Nb₂V₃B₆ (Cmmm, No. 65)
functional: DFT (r2SCAN)
EFG V_zz (Nb): -1.65 ×10²¹ V/m²
EFG asymmetry parameter η at the Nb site: 0.59
absolute value of the nuclear quadrupole coupling constant of niobium: 12.7 MHz
highest zero-field quadrupole resonance frequency of the Nb nuclei: 2.06 MHz

Sb₂Te (Cmcm, No. 63)
functional: r2SCAN+rVV10
EFG V_zz (Te): 6.75 ×10²¹ V/m²
EFG asymmetry parameter η at the Te site: 0.58

Mg2Pt3Al2 (R-3m)
functional: DFT (r2SCAN)
EFG V_zz (Mg): -1.35 ×10²¹ V/m²
EFG asymmetry parameter η at the Mg site: 0.00
absolute value of the nuclear quadrupole coupling constant of magnesium: 6.48 MHz
highest zero-field quadrupole resonance frequency of the Mg nuclei: 1.94 MHz
EFG V_zz (Al): 2.45 ×10²¹ V/m²
EFG asymmetry parameter η at the Al site: 0.00

C₁₈H₁₀CrO₅ (P1̄, No. 2)
functional: r2SCAN+rVV10
EFG V_zz (Cr): 2.79 ×10²¹ V/m²
EFG asymmetry parameter η at the Cr site: 0.05
absolute value of the nuclear quadrupole coupling constant of chromium: 10.1 MHz
highest zero-field quadrupole resonance frequency of the Cr nuclei: 5.06 MHz

Sc2IrSn (P4/mmm)
functional: DFT (r2SCAN)
EFG V_zz (Sc): -0.18 ×10²¹ V/m²
EFG asymmetry parameter η at the Sc site: 0.00
absolute value of the nuclear quadrupole coupling constant of scandium: 0.971 MHz
highest zero-field quadrupole resonance frequency of the Sc nuclei: 0.208 MHz
EFG V_zz (Sn): -18.0 ×10²¹ V/m²
EFG asymmetry parameter η at the Sn site: 0.00

C₁₂H₁₆N₆NiO₂S₂ (P1̄, No. 2)
functional: r2SCAN+rVV10
EFG V_zz (Ni): 4.28 ×10²¹ V/m²
EFG asymmetry parameter η at the Ni site: 0.46
absolute value of the nuclear quadrupole coupling constant of nickel: 16.8 MHz
highest zero-field quadrupole resonance frequency of the Ni nuclei: 8.69 MHz
EFG V_zz (O): -14.0 ×10²¹ V/m²
EFG asymmetry parameter η at the O site: 0.64

ordered AgI₀.₅Cl₀.₅ (I4̄2d, No. 122)
functional: r2SCAN+rVV10
EFG V_zz (Cl): 3.15 ×10²¹ V/m²
EFG asymmetry parameter η at the Cl site: 0.00
absolute value of the nuclear quadrupole coupling constant of chlorine: 6.22 MHz
highest zero-field quadrupole resonance frequency of the Cl nuclei: 3.11 MHz

Sc₃AuAl₃Ge₂ (P6̄2m, No. 189)
functional: DFT (r2SCAN)
EFG V_zz (Sc): 0.30 ×10²¹ V/m²
EFG asymmetry parameter η at the Sc site: 0.36
absolute value of the nuclear quadrupole coupling constant of scandium: 1.59 MHz
highest zero-field quadrupole resonance frequency of the Sc nuclei: 0.336 MHz
EFG V_zz (Al): -0.72 ×10²¹ V/m²
EFG asymmetry parameter η at the Al site: 0.05

PbNiMo₂O₈ (P3̄m1, No. 164)
functional: r2SCAN+U
EFG V_zz (Pb): -26.0 ×10²¹ V/m²
EFG asymmetry parameter η at the Pb site: 0.00
EFG V_zz (Ni): 0.062 ×10²¹ V/m²
EFG asymmetry parameter η at the Ni site: 0.00
absolute value of the nuclear quadrupole coupling constant of nickel: 0.243 MHz
highest zero-field quadrupole resonance frequency of the Ni nuclei: 0.121 MHz

EuPd₂ (Fd3̄m, No. 227)
functional: DFT (r2SCAN)
EFG V_zz (Eu): 0.00 ×10²¹ V/m²
EFG V_zz (Pd): -12.1 ×10²¹ V/m²
EFG asymmetry parameter η at the Pd site: 0.00
absolute value of the nuclear quadrupole coupling constant of palladium: 193 MHz
highest zero-field quadrupole resonance frequency of the Pd nuclei: 58.0 MHz

Ag₂CrCl₆ (P1̄, No. 2)
functional: r2SCAN+U+rVV10
EFG V_zz (Ag): -4.11 ×10²¹ V/m²
EFG asymmetry parameter η at the Ag site: 0.47
EFG V_zz (Cr): 1.79 ×10²¹ V/m²
EFG asymmetry parameter η at the Cr site: 0.06
absolute value of the nuclear quadrupole coupling constant of chromium: 6.50 MHz
highest zero-field quadrupole resonance frequency of the Cr nuclei: 3.25 MHz

V2Ni4Pt3 (C2/m)
functional: DFT (r2SCAN)
EFG V_zz (V): 1.16 ×10²¹ V/m²
EFG asymmetry parameter η at the V site: 0.44
absolute value of the nuclear quadrupole coupling constant of vanadium: 1.46 MHz
highest zero-field quadrupole resonance frequency of the V nuclei: 0.307 MHz

KTlW₂O₈ (C2/c, No. 15)
functional: DFT (r2SCAN)
EFG V_zz (K): -0.73 ×10²¹ V/m²
EFG asymmetry parameter η at the K site: 0.54
absolute value of the nuclear quadrupole coupling constant of potassium: 1.06 MHz
highest zero-field quadrupole resonance frequency of the K nuclei: 0.554 MHz
EFG V_zz (Tl): 16.9 ×10²¹ V/m²
EFG asymmetry parameter η at the Tl site: 0.26

Ti2PdAl (Cmmm)
functional: DFT (r2SCAN)
EFG V_zz (Ti): 1.38 ×10²¹ V/m²
EFG asymmetry parameter η at the Ti site: 0.02
absolute value of the nuclear quadrupole coupling constant of titanium: 8.25 MHz
highest zero-field quadrupole resonance frequency of the Ti nuclei: 1.77 MHz
EFG V_zz (Pd): -3.78 ×10²¹ V/m²
EFG asymmetry parameter η at the Pd site: 0.60

YCrAl₁₁ (C2/m, No. 12)
functional: DFT (r2SCAN)
EFG V_zz (Y): -3.50 ×10²¹ V/m²
EFG asymmetry parameter η at the Y site: 0.48
EFG V_zz (Cr): 1.44 ×10²¹ V/m²
EFG asymmetry parameter η at the Cr site: 0.28
absolute value of the nuclear quadrupole coupling constant of chromium: 5.22 MHz
highest zero-field quadrupole resonance frequency of the Cr nuclei: 2.65 MHz

YZr₂Ir₃ (P4/mmm, No. 123)
functional: DFT (r2SCAN)
EFG V_zz (Y): -6.77 ×10²¹ V/m²
EFG asymmetry parameter η at the Y site: 0.00
EFG V_zz (Zr): 0.70 ×10²¹ V/m²
EFG asymmetry parameter η at the Zr site: 0.00
absolute value of the nuclear quadrupole coupling constant of zirconium: 2.96 MHz
highest zero-field quadrupole resonance frequency of the Zr nuclei: 0.889 MHz

Sc2Cu (Pnma)
functional: DFT (r2SCAN)
EFG V_zz (Cu): 3.72 ×10²¹ V/m²
EFG asymmetry parameter η at the Cu site: 0.98
absolute value of the nuclear quadrupole coupling constant of copper: 19.8 MHz
highest zero-field quadrupole resonance frequency of the Cu nuclei: 11.4 MHz

C₁₀H₁₁BrClNO₃ (P2₁, No. 4)
functional: r2SCAN+rVV10
EFG V_zz (N): -9.17 ×10²¹ V/m²
EFG asymmetry parameter η at the N site: 0.02
absolute value of the nuclear quadrupole coupling constant of nitrogen: 4.53 MHz
highest zero-field quadrupole resonance frequency of the N nuclei: 3.43 MHz
EFG V_zz (Br): 74.8 ×10²¹ V/m²
EFG asymmetry parameter η at the Br site: 0.18

C₁₂H₂₂BN (P2₁, No. 4)
functional: r2SCAN+rVV10
EFG V_zz (B): 1.81 ×10²¹ V/m²
EFG asymmetry parameter η at the B site: 0.07
absolute value of the nuclear quadrupole coupling constant of boron: 1.77 MHz
highest zero-field quadrupole resonance frequency of the B nuclei: 0.888 MHz
EFG V_zz (N): -4.97 ×10²¹ V/m²
EFG asymmetry parameter η at the N site: 0.06

NiPd3Sb2 (Ibam)
functional: DFT (r2SCAN)
EFG V_zz (Ni): 1.39 ×10²¹ V/m²
EFG asymmetry parameter η at the Ni site: 0.05
absolute value of the nuclear quadrupole coupling constant of nickel: 5.45 MHz
highest zero-field quadrupole resonance frequency of the Ni nuclei: 2.73 MHz
EFG V_zz (Sb): -8.35 ×10²¹ V/m²
EFG asymmetry parameter η at the Sb site: 0.08

BaCa₆O(PO₄)₄ (R3̄m, No. 166)
functional: DFT (r2SCAN)
EFG V_zz (Ba): 13.7 ×10²¹ V/m²
EFG asymmetry parameter η at the Ba site: 0.00
absolute value of the nuclear quadrupole coupling constant of barium: 77.9 MHz
highest zero-field quadrupole resonance frequency of the Ba nuclei: 38.9 MHz
EFG V_zz (Ca): 2.55 ×10²¹ V/m²
EFG asymmetry parameter η at the Ca site: 0.69

ScMg₅Ag₆ (Immm, No. 71)
functional: DFT (r2SCAN)
EFG V_zz (Sc): 0.97 ×10²¹ V/m²
EFG asymmetry parameter η at the Sc site: 0.41
absolute value of the nuclear quadrupole coupling constant of scandium: 5.15 MHz
highest zero-field quadrupole resonance frequency of the Sc nuclei: 1.09 MHz

SrGa2Al4 (Cmmm)
functional: DFT (r2SCAN)
EFG V_zz (Sr): 1.25 ×10²¹ V/m²
EFG asymmetry parameter η at the Sr site: 0.71
absolute value of the nuclear quadrupole coupling constant of strontium: 9.24 MHz
highest zero-field quadrupole resonance frequency of the Sr nuclei: 1.48 MHz
EFG V_zz (Ga): 2.36 ×10²¹ V/m²
EFG asymmetry parameter η at the Ga site: 0.58

Sr₂RhAu (P2₁/m, No. 11)
functional: DFT (r2SCAN)
EFG V_zz (Rh): 5.45 ×10²¹ V/m²

Cs₂PbPdCl₆ (Fm3̄m, No. 225)
functional: r2SCAN+rVV10
EFG V_zz (Cs): 0.022 ×10²¹ V/m²
EFG asymmetry parameter η at the Cs site: 0.00
absolute value of the nuclear quadrupole coupling constant of cesium: 0.0018 MHz
highest zero-field quadrupole resonance frequency of the Cs nuclei: 0.0004 MHz
EFG V_zz (Pb): -3.21 ×10²¹ V/m²
EFG asymmetry parameter η at the Pb site: 0.00

AuGaSe2 (Cc)
functional: r2SCAN+rVV10
EFG V_zz (Ga): 3.25 ×10²¹ V/m²
EFG asymmetry parameter η at the Ga site: 0.91
absolute value of the nuclear quadrupole coupling constant of gallium: 13.5 MHz
highest zero-field quadrupole resonance frequency of the Ga nuclei: 7.60 MHz

Ra₂LaCu₂CoO₇ (Pmmm, No. 47)
functional: r2SCAN+U
EFG V_zz (Cu): -8.94 ×10²¹ V/m²
EFG asymmetry parameter η at the Cu site: 0.04
absolute value of the nuclear quadrupole coupling constant of copper: 47.6 MHz
highest zero-field quadrupole resonance frequency of the Cu nuclei: 23.8 MHz
EFG V_zz (Co): -12.4 ×10²¹ V/m²
EFG asymmetry parameter η at the Co site: 0.44

Sr₂Pd₆CuSi (C2/m, No. 12)
functional: DFT (r2SCAN)
EFG V_zz (Sr): -0.55 ×10²¹ V/m²
EFG asymmetry parameter η at the Sr site: 0.27
absolute value of the nuclear quadrupole coupling constant of strontium: 4.07 MHz
highest zero-field quadrupole resonance frequency of the Sr nuclei: 0.674 MHz
EFG V_zz (Cu): -4.10 ×10²¹ V/m²
EFG asymmetry parameter η at the Cu site: 0.29

Rb2TiO3 (Cmce)
functional: DFT (r2SCAN)
EFG V_zz (Ti): -3.15 ×10²¹ V/m²
EFG asymmetry parameter η at the Ti site: 0.97
absolute value of the nuclear quadrupole coupling constant of titanium: 18.8 MHz
highest zero-field quadrupole resonance frequency of the Ti nuclei: 3.63 MHz

PbTe₃ (Im3̄m, No. 229)
functional: r2SCAN+rVV10
EFG V_zz (Pb): 0.00 ×10²¹ V/m²
EFG V_zz (Te): -37.5 ×10²¹ V/m²
EFG asymmetry parameter η at the Te site: 0.00

ScZr2Cu2 (P4/mbm)
functional: DFT (r2SCAN)
EFG V_zz (Sc): 2.03 ×10²¹ V/m²
EFG asymmetry parameter η at the Sc site: 0.00
absolute value of the nuclear quadrupole coupling constant of scandium: 10.8 MHz
highest zero-field quadrupole resonance frequency of the Sc nuclei: 2.31 MHz
EFG V_zz (Zr): 3.81 ×10²¹ V/m²
EFG asymmetry parameter η at the Zr site: 0.12

K₂CoSe₂ (Ibam, No. 72)
functional: r2SCAN+rVV10
EFG V_zz (K): -1.07 ×10²¹ V/m²
EFG asymmetry parameter η at the K site: 0.56
absolute value of the nuclear quadrupole coupling constant of potassium: 1.57 MHz
highest zero-field quadrupole resonance frequency of the K nuclei: 0.823 MHz
EFG V_zz (Co): -1.16 ×10²¹ V/m²
EFG asymmetry parameter η at the Co site: 0.94